[DD-RSH-CAM, as a correction to r²SCAN+rVV10] CdAlSbTe (space group Pmn2_1, No. 31), (010) slab: E_vac − E_VBM (DD-RSH-CAM) = 5.22 eV, surface EA (DD-RSH-CAM) = 2.93 eV